DFT results

Formula & Space group & Functional & Conduction-band density-of-states effective mass [m_0] & Effective DOS N$_c$ (T = 300 K) [cm^-3] & Energy of the next same-spin conduction band above the lowest conduction band [eV] & DOS effective mass m*$_{DOS}$ (holes) [m_0] & Valence-band effective DOS at room temperature [cm^-3] & E(VB) − E(VB−1) in the spin channel of the valence-band maximum [eV] \\
\hline
K$_2$WF$_6$ & C2/m & r2SCAN+U & 14 & 1.3e+21 & 0.99 & 24 & 3e+21 & 0.07 \\